Computed values

DFT-LDA predicts that Ge1 Ir2 Zn1 in P4/mmm, no. 123 has a conventional cell volume of 53.81 Å³, a number of atoms in the cell of 4 and a volume per atom of 13.45 Å³.
DFT-LDA gives Cd1 Mg1 O4 Pb2 in P4mm, no. 99 a unit-cell volume of 133.8 Å³ and a number of formula units Z of 1.
DFT (r2SCAN) gives Cd4 F5 P2 Rb3 in I4/mmm, no. 139 a unit cell volume (Z = 2) of 537.9 Å³.
WC gives AuAg3 in P-6m2 a volume of the unit cell of 68.08 Å³ and a number of formula units Z of 1.
DFT (r2SCAN) gives Ir1 Ru4 Ti5 in P4/mmm, no. 123 a cell volume V (10 atoms) of 144.8 Å³.
DFT (PBEsol) gives Ag5 O6 Pb2 in P3̄1m, no. 162 a cell volume V (13 atoms) of 194.7 Å³.
MACE-MPA-0 (machine-learned potential) predicts that Au2SrSnO4 in P-3m1 has a volume of the conventional unit cell (Z = 1) of 142.0 Å³ and a volume per atom of 17.75 Å³.
DFT (r2SCAN) gives Al4 Mo6 Nb5 Ta1 in C2, no. 5 a volume of the conventional unit cell of 519.3 Å³ and a number of formula units Z of 2.